DFT results

- orthorhombic SrCuZn<sub>3</sub> [#63]: r²SCAN cell volume 388.8 Å³, number of atoms in the cell 20, volume per atom 19.44 Å³
- monoclinic NaLi<sub>3</sub>H<sub>8</sub>N<sub>4</sub> [#5]: PET-MAD-S 1.6+D3(BJ) (machine-learned potential) unit cell volume 274.8 Å³, number of atoms in the cell 32